First-principles data

compound & symmetry & functional & result \\
\hline
tetragonal Al2CoRu2 & I4/mmm & PBEsol & unit cell volume 130.9 Å³; number of formula units Z 2 \\
orthorhombic Ba4B11O20F & Cmc21 & HSEsol & unit cell volume 1711 Å³; number of formula units Z 4 \\
Au2GeSSe2 & Cmc21 & HISS & unit cell volume (24 atoms) 695.3 Å³ \\
rhombohedral AlPtMo3Ti3 & R3 & r2SCAN+D3(BJ) & cell volume (hexagonal axes) 367.6 Å³; number of formula units Z 3 \\
bismuthinite (bismuth sulfide) & Pnma & r2SCAN+D3(BJ) & unit cell volume (Z = 4) 500.5 Å³; volume per atom 25.03 Å³ \\
tetragonal Sn2PtFeNb2 & I-42d & r2SCAN+rVV10 & unit-cell volume (24 atoms) 449.6 Å³ \\
rhombohedral Ni2BiTe3 & R-3m & r2SCAN+rVV10 & conventional cell volume (hexagonal axes) 860.8 Å³; number of formula units Z 6 \\
CuAuGa2S4 & I-4 & r²SCAN & conventional cell volume (Z = 2) 317.4 Å³; volume per atom 19.83 Å³ \\
monoclinic In2Na2GeS6 & Cc & HSE06 & unit cell volume 1149 Å³; number of formula units Z 4 \\
Rb3TiCl6 & R-3 & r²SCAN & unit cell volume (hexagonal axes, Z = 3) 959.6 Å³ \\
tetragonal In3Rh2Ru & P4/mmm & HISS & unit cell volume 96.44 Å³; number of atoms in the cell 6; volume per atom 16.07 Å³ \\
rhombohedral C8P2O5 & R32 & r2SCAN+rVV10 & cell volume (hexagonal axes) 621.5 Å³; number of formula units Z 3 \\